Calculated properties

compound	symmetry	system	method	median speed (heat carriers along the best direction) [km/s]	median lifetime (heat carriers along the best direction) [ps]
BiScSe3	R3m	at 600 K	r2SCAN+rVV10	1.4	7.4
MgV2O6	C2/m	at 300 K	DFT (r2SCAN)	2.7	0.85